Calculated properties

Within r2SCAN with spin–orbit coupling, Rh2UO6 (space group P42/mnm) (remark: The undoped crystal's own electrons and holes change the coefficient by 10 μV/K or more up to 10¹⁹ per cm³ at 600 K and up to 10²⁰ at 900 K, and the second set's often at heavier doping and lower temperature too. Those values hang on the gap, and on giving electrons and holes the same relaxation time. r2SCAN usually makes a gap too narrow. HSE06 gives these bands a gap of 1.96 eV) is found to have a undoped Seebeck coefficient with scattering by density of states (300 K) of 850 μV/K, a undoped Seebeck coefficient with scattering by density of states (600 K) of 461 μV/K and a undoped Seebeck coefficient with scattering by density of states (900 K) of 339 μV/K. Within r2SCAN with spin–orbit coupling, HfFeIrAl (space group F-43m, no. 216) (remark: The undoped crystal's own electrons and holes change the coefficient by 10 μV/K or more up to 10¹⁹ per cm³ at 600 K and up to 10²⁰ at 900 K, and the second set's often at heavier doping and lower temperature too. Those values hang on the gap, and on giving electrons and holes the same relaxation time. HSE06 gives these bands a gap of 1.40 eV) is found to have a undoped Seebeck coefficient with scattering by density of states (300 K) of 730 μV/K, a undoped Seebeck coefficient with scattering by density of states (600 K) of 369 μV/K and a undoped Seebeck coefficient with scattering by density of states (900 K) of 247 μV/K. Within r2SCAN with spin–orbit coupling, SrAgSF (space group P4/nmm, no. 129) is found to have a undoped Seebeck coefficient with scattering by density of states (900 K) of -917 μV/K. Within HSE06 with spin–orbit coupling, Ag2InBSe4 (space group I-4, no. 82) is found to have a undoped Seebeck coefficient with scattering by density of states (900 K) of -790 μV/K. Within HSE06 with spin–orbit coupling, AgPtAsS2 (space group Cmc21, no. 36) is found to have a undoped Seebeck coefficient with scattering by density of states (600 K) of -79 μV/K and a undoped Seebeck coefficient with scattering by density of states (900 K) of 9 μV/K. C6H4Cu2N4S2 (space group P21/c, no. 14) was studied in r2SCAN with spin–orbit coupling (remark: The undoped crystal's own electrons and holes change the coefficient by 10 μV/K or more up to 10¹⁹ per cm³ at 900 K, and the second set's often at heavier doping and lower temperature too. Those values hang on the gap, and on giving electrons and holes the same relaxation time. r2SCAN usually makes a gap too narrow. HSE06 gives these bands a gap of 2.05 eV), where its undoped Seebeck coefficient with scattering by density of states (600 K) equals 722 μV/K and its undoped Seebeck coefficient with scattering by density of states (900 K) equals 504 μV/K. Within r2SCAN with spin–orbit coupling, arsenic triselenide (space group R-3m, no. 166) (remark: The undoped crystal's own electrons and holes change the coefficient by 10 μV/K or more up to 10¹⁸ per cm³ at 600 K and up to 10¹⁹ at 900 K, and the second set's often at heavier doping and lower temperature too. Those values, of which some even have their sign reversed, hang on the gap, and on giving electrons and holes the same relaxation time. r2SCAN usually makes a gap too narrow. HSE06 gives these bands a gap of 0.74 eV) is found to have a undoped Seebeck coefficient with scattering by density of states (300 K) of -820 μV/K, a undoped Seebeck coefficient with scattering by density of states (600 K) of -397 μV/K and a undoped Seebeck coefficient with scattering by density of states (900 K) of -258 μV/K. BaInGeF (space group P4/nmm, no. 129) was studied in HSE06 with spin–orbit coupling, where its undoped Seebeck coefficient with scattering by density of states (600 K) equals -12 μV/K and its undoped Seebeck coefficient with scattering by density of states (900 K) equals -16 μV/K. Zn2Sn2Sb3P (space group C2, no. 5) was studied in HSE06 with spin–orbit coupling, where its undoped Seebeck coefficient with scattering by density of states (300 K) equals -212 μV/K, its undoped Seebeck coefficient with scattering by density of states (600 K) equals -157 μV/K and its undoped Seebeck coefficient with scattering by density of states (900 K) equals -122 μV/K. Within HSE06 with spin–orbit coupling, Cu2ZnSnS4 (space group I-4) is found to have a undoped Seebeck coefficient with scattering by density of states (900 K) of -718 μV/K. Within r2SCAN with spin–orbit coupling, CuNbN2 (space group R-3m) (remark: The undoped crystal's own electrons and holes change the coefficient by 10 μV/K or more up to 10¹⁸ per cm³ at 600 K and up to 10¹⁹ at 900 K, and the second set's often at heavier doping and lower temperature too. Those values hang on the gap, and on giving electrons and holes the same relaxation time. r2SCAN usually makes a gap too narrow. HSE06 gives these bands a gap of 1.12 eV) is found to have a undoped Seebeck coefficient with scattering by density of states (300 K) of 511 μV/K, a undoped Seebeck coefficient with scattering by density of states (600 K) of 256 μV/K and a undoped Seebeck coefficient with scattering by density of states (900 K) of 151 μV/K. D022 vanadium trialuminide was studied in r2SCAN with spin–orbit coupling (remark: The undoped crystal's own electrons and holes change the coefficient by 10 μV/K or more up to 10²¹ per cm³ at 300 K, up to 10²¹ at 600 K and up to 10²¹ at 900 K, and the second set's often at heavier doping and lower temperature too. Those values hang on the overlap, and on giving electrons and holes the same relaxation time. HSE06 gives these bands no gap), where its undoped Seebeck coefficient with scattering by density of states (300 K) equals -105 μV/K, its undoped Seebeck coefficient with scattering by density of states (600 K) equals -74 μV/K and its undoped Seebeck coefficient with scattering by density of states (900 K) equals -61 μV/K. Ag6TeO6 (space group R-3) was studied in r2SCAN with spin–orbit coupling (remark: The undoped crystal's own electrons and holes change the coefficient by 10 μV/K or more up to 10¹⁹ per cm³ at 600 K and up to 10²⁰ at 900 K, and the second set's often at heavier doping and lower temperature too. Those values, of which some even have their sign reversed, hang on the gap, and on giving electrons and holes the same relaxation time. r2SCAN usually makes a gap too narrow. HSE06 gives these bands a gap of 1.20 eV), where its undoped Seebeck coefficient with scattering by density of states (300 K) equals -687 μV/K, its undoped Seebeck coefficient with scattering by density of states (600 K) equals -351 μV/K and its undoped Seebeck coefficient with scattering by density of states (900 K) equals -247 μV/K. BiSnBS4 (space group P21) was studied in HSE06 with spin–orbit coupling, where its undoped Seebeck coefficient with scattering by density of states (900 K) equals 741 μV/K. Ca2MgBi2 (space group Cmc21, no. 36) was studied in r2SCAN with spin–orbit coupling (remark: The undoped crystal's own electrons and holes change the coefficient by 10 μV/K or more up to 10¹⁸ per cm³ at 300 K, up to 10¹⁹ at 600 K and up to 10¹⁹ at 900 K, and the second set's often at heavier doping and lower temperature too. Those values, of which some even have their sign reversed, hang on the gap, and on giving electrons and holes the same relaxation time. r2SCAN usually makes a gap too narrow. HSE06 gives these bands a gap of 0.20 eV), where its undoped Seebeck coefficient with scattering by density of states (300 K) equals 218 μV/K, its undoped Seebeck coefficient with scattering by density of states (600 K) equals 96 μV/K and its undoped Seebeck coefficient with scattering by density of states (900 K) equals 45 μV/K. Within r2SCAN with spin–orbit coupling, Ca2In2O5 (space group Ima2, no. 46) is found to have a undoped Seebeck coefficient with scattering by density of states (900 K) of -788 μV/K. Within HSE, Ca3Ge2As4 (space group P21/c, no. 14) is found to have a undoped Seebeck coefficient with scattering by density of states (600 K) of 556 μV/K and a undoped Seebeck coefficient with scattering by density of states (900 K) of 273 μV/K. MgGa2SnAs4 (space group I-42m, no. 121) was studied in HSE06 with spin–orbit coupling, where its undoped Seebeck coefficient with scattering by density of states (600 K) equals -921 μV/K and its undoped Seebeck coefficient with scattering by density of states (900 K) equals -606 μV/K. Within r2SCAN with spin–orbit coupling, TbAuSn (space group P63mc, no. 186) (remark: The undoped crystal's own electrons and holes change the coefficient by 10 μV/K or more up to 10²⁰ per cm³ at 300 K, up to 10²⁰ at 600 K and up to 10²⁰ at 900 K, and the second set's often at heavier doping and lower temperature too. Those values, of which some even have their sign reversed, hang on the overlap, and on giving electrons and holes the same relaxation time. r2SCAN can close a real gap. In the DFT code and without spin-orbit coupling, HSE06 gives these bands no gap) is found to have a undoped Seebeck coefficient with scattering by density of states (300 K) of 89 μV/K, a undoped Seebeck coefficient with scattering by density of states (600 K) of 94 μV/K and a undoped Seebeck coefficient with scattering by density of states (900 K) of 70 μV/K. Within r2SCAN with spin–orbit coupling, CuGa2AsTe2 (space group I-4m2, no. 119) (remark: The undoped crystal's own electrons and holes change the coefficient by 10 μV/K or more up to 10¹⁹ per cm³ at 600 K and up to 10¹⁹ at 900 K, and the second set's often at heavier doping and lower temperature too. Those values, of which some even have their sign reversed, hang on the gap, and on giving electrons and holes the same relaxation time. r2SCAN usually makes a gap too narrow. HSE06 gives these bands a gap of 0.77 eV) is found to have a undoped Seebeck coefficient with scattering by density of states (300 K) of -474 μV/K, a undoped Seebeck coefficient with scattering by density of states (600 K) of -246 μV/K and a undoped Seebeck coefficient with scattering by density of states (900 K) of -170 μV/K. AgAsO3 (space group R-3, no. 148) was studied in r2SCAN with spin–orbit coupling (remark: The undoped crystal's own electrons and holes change the coefficient by 10 μV/K or more up to 10¹⁹ per cm³ at 900 K, and the second set's often at heavier doping and lower temperature too. Those values hang on the gap, and on giving electrons and holes the same relaxation time. r2SCAN usually makes a gap too narrow. HSE06 gives these bands a gap of 2.17 eV), where its undoped Seebeck coefficient with scattering by density of states (600 K) equals -773 μV/K and its undoped Seebeck coefficient with scattering by density of states (900 K) equals -501 μV/K. Within r2SCAN with spin–orbit coupling, Ca3VN3 (space group Cmcm, no. 63) (remark: The undoped crystal's own electrons and holes change the coefficient by 10 μV/K or more up to 10¹⁹ per cm³ at 900 K, and the second set's often at heavier doping and lower temperature too. Those values hang on the gap, and on giving electrons and holes the same relaxation time. r2SCAN usually makes a gap too narrow. HSE06 gives these bands a gap of 1.89 eV) is found to have a undoped Seebeck coefficient with scattering by density of states (600 K) of -578 μV/K and a undoped Seebeck coefficient with scattering by density of states (900 K) of -233 μV/K. ZrSe2S (space group P21/m, no. 11) was studied in HSE06 with spin–orbit coupling, where its undoped Seebeck coefficient with scattering by density of states (600 K) equals -1042 μV/K and its undoped Seebeck coefficient with scattering by density of states (900 K) equals -712 μV/K. CuGaTeSe (space group I212121, no. 24) was studied in HSE06 with spin–orbit coupling, where its undoped Seebeck coefficient with scattering by density of states (600 K) equals -906 μV/K and its undoped Seebeck coefficient with scattering by density of states (900 K) equals -606 μV/K. Within r2SCAN+U with spin–orbit coupling, BaNiO2 (space group Cmcm, no. 63) is found to have a undoped Seebeck coefficient with scattering by density of states (900 K) of 240 μV/K. Within r2SCAN with spin–orbit coupling, Sr2Ca2As2O (space group I4/mmm, no. 139) is found to have a undoped Seebeck coefficient with scattering by density of states (900 K) of -720 μV/K. CaAl2Te4 (space group P4/nbm, no. 125) was studied in r2SCAN with spin–orbit coupling, where its undoped Seebeck coefficient with scattering by density of states (900 K) equals -835 μV/K. BiAsTeSe2 (space group R3m) was studied in HSE06 with spin–orbit coupling, where its undoped Seebeck coefficient with scattering by density of states (300 K) equals -366 μV/K, its undoped Seebeck coefficient with scattering by density of states (600 K) equals -221 μV/K and its undoped Seebeck coefficient with scattering by density of states (900 K) equals -154 μV/K. Within r2SCAN with spin–orbit coupling, Ga3AsTeSe2 (space group Cm, no. 8) (remark: The undoped crystal's own electrons and holes change the coefficient by 10 μV/K or more up to 10¹⁸ per cm³ at 600 K and up to 10¹⁹ at 900 K, and the second set's often at heavier doping and lower temperature too. Those values, of which some even have their sign reversed, hang on the gap, and on giving electrons and holes the same relaxation time. r2SCAN usually makes a gap too narrow. HSE06 gives these bands a gap of 0.85 eV) is found to have a undoped Seebeck coefficient with scattering by density of states (300 K) of -704 μV/K, a undoped Seebeck coefficient with scattering by density of states (600 K) of -362 μV/K and a undoped Seebeck coefficient with scattering by density of states (900 K) of -245 μV/K. Ge3As2Te6 (space group R3m, no. 160) was studied in HSE06 with spin–orbit coupling, where its undoped Seebeck coefficient with scattering by density of states (600 K) equals 34 μV/K and its undoped Seebeck coefficient with scattering by density of states (900 K) equals 32 μV/K. Cu2ZrSeS2 (space group C2/m) was studied in HSE06 with spin–orbit coupling, where its undoped Seebeck coefficient with scattering by density of states (600 K) equals 278 μV/K. NaCuSe (space group P4/nmm, no. 129) was studied in HSE06 with spin–orbit coupling, where its undoped Seebeck coefficient with scattering by density of states (600 K) equals -974 μV/K and its undoped Seebeck coefficient with scattering by density of states (900 K) equals -646 μV/K.